Simulation summary

Q: What does r²SCAN give for K1 O4 Os1 Sr1 (space group #129)?
A: The cell volume is 198.2 Å³, the number of formula units Z is 2 and the volume per atom is 14.16 Å³.

Q: What does PBEsol give for Ag2 Ga4 Hg1 Pr2 Zn1 (space group #21)?
A: The unit cell volume is 397.0 Å³ and the number of formula units Z is 2.

Q: What does PBEsol give for Bi2 Cr1 Ga2 (space group #72)?
A: The volume of the unit cell (Z = 4) is 441.6 Å³.

Q: What does SevenNet-0 (machine-learned potential) give for Co1 Fe2 Pt3 (space group #10)?
A: The unit-cell volume (Z = 1) is 82.83 Å³ and the volume per atom is 13.80 Å³.

Task: estimate the PET-MAD-S 1.6 (machine-learned potential) result for Al2 C4 Ta3 Ti3 (space group #156).
Answer: cell volume 154.7 Å³, number of atoms in the cell 12 and volume per atom 12.89 Å³

Q: What does PET-OMat-S (machine-learned potential) give for Co1 La6 Sn2 (space group #189)?
A: The cell volume (Z = 1) is 277.6 Å³.

Q: What does PET-OMat-S (machine-learned potential) give for Sr1 Y1 Zn2 (space group #225)?
A: The unit cell volume is 412.6 Å³ and the number of formula units Z is 4.

Task: estimate the r²SCAN result for Al1 Ga2 P2 Sb1 (space group #119).
Answer: volume of the unit cell 275.3 Å³, number of formula units Z 2 and volume per atom 22.94 Å³

Q: What does MACE-MPA-0 (machine-learned potential) give for Ge1 Ni2 Pd2 Ti1 (space group #99)?
A: The cell volume (6 atoms) is 85.17 Å³.

Task: estimate the r²SCAN result for Ag1 Li2 Sn1 (space group #225).
Answer: unit-cell volume (16 atoms) 273.2 Å³

Task: estimate the r²SCAN result for Lu1 S2 Tl1 (space group #166).
Answer: volume of the unit cell (hexagonal axes) 302.0 Å³ and number of atoms in the cell 12

Q: What does CHGNet 0.3.0+D3(BJ) (machine-learned potential) give for Mo1 S1 Se1 (space group #8)?
A: The volume of the unit cell is 220.6 Å³ and the number of atoms in the cell is 12.

Task: estimate the MACE-MPA-0 (machine-learned potential) result for Bi1 Br1 Cd1 S2 (space group #12).
Answer: cell volume (Z = 4) 526.6 Å³

Task: estimate the LDA result for Cr3Si-type Mo₃Al.
Answer: unit cell volume 117.9 Å³ and number of atoms in the cell 8

Task: estimate the r²SCAN result for Au1 Ta8 (space group #139).
Answer: conventional cell volume (Z = 2) 322.0 Å³

Q: What does MACE-MPA-0 (machine-learned potential) give for Ge1 In1 Ir2 (space group #123)?
A: The unit cell volume (Z = 1) is 63.25 Å³.

Task: estimate the Stillinger-Weber (force field) result for Cd1 Te2 Zn1 (space group #160).
Answer: volume of the unit cell (hexagonal axes) 744.6 Å³, number of formula units Z 6 and volume per atom 31.03 Å³

Q: What does r²SCAN give for Ge2 Hf3 (space group #127)?
A: The cell volume is 187.5 Å³, the number of formula units Z is 2 and the volume per atom is 18.75 Å³.

Q: What does MACE-MPA-0 (machine-learned potential) give for Cu1 Ni1 Ti4 (space group #123)?
A: The cell volume V (6 atoms) is 90.44 Å³.

Task: estimate the PBEsol result for Ba1 C2 N2 S2 (space group #15).
Answer: unit cell volume 587.6 Å³, number of formula units Z 4 and volume per atom 20.99 Å³

Q: What does vdW-DF3-opt1 give for MgZn3Se4 (space group Pm)?
A: The unit cell volume is 184.7 Å³ and the number of formula units Z is 1.

Q: What does MACE-MPA-0 (machine-learned potential) give for Al2 Ga1 In1 O6 (space group #8)?
A: The unit-cell volume is 225.6 Å³, the number of formula units Z is 2 and the volume per atom is 11.28 Å³.

Task: estimate the r²SCAN result for F6 Nb1 Tl1 (space group #148).
Answer: volume of the conventional unit cell (hexagonal axes) 388.8 Å³ and number of formula units Z 3

Q: What does PET-OMat-S (machine-learned potential) give for Bi3 Fe2 O9 Ru1 (space group #12)?
A: The unit cell volume (30 atoms) is 387.1 Å³.

Q: What does optPBE-vdW give for K2 O3 Pd1 (space group #12)?
A: The volume of the unit cell is 351.4 Å³ and the number of formula units Z is 4.

Q: What does r2SCAN+rVV10 give for Cu2ZnAs2 (space group R-3m)?
A: The unit-cell volume (hexagonal axes, Z = 6) is 533.1 Å³.

Q: What does PBEsol give for Ti2HgN (space group P63/mmc)?
A: The cell volume (8 atoms) is 110.7 Å³.

Q: What does r²SCAN give for Ag3Cd2AsO6 (space group C2/m)?
A: The cell volume (Z = 2) is 337.7 Å³ and the volume per atom is 14.07 Å³.

Task: estimate the PBE result for chalcopyrite AgAlS₂.
Answer: volume of the conventional unit cell (Z = 4) 346.7 Å³

Task: estimate the MACE-MPA-0 (machine-learned potential) result for Cs1 K1 Na2 Te2 (space group #11).
Answer: conventional cell volume 458.3 Å³, number of atoms in the cell 12 and volume per atom 38.19 Å³

Task: estimate the r²SCAN result for Ag4Mo5O17 (space group P-1).
Answer: unit-cell volume (Z = 2) 720.2 Å³

Task: estimate the revTPSS result for Fe3 Si1 (space group #221).
Answer: unit cell volume (Z = 1) 44.12 Å³ and volume per atom 11.03 Å³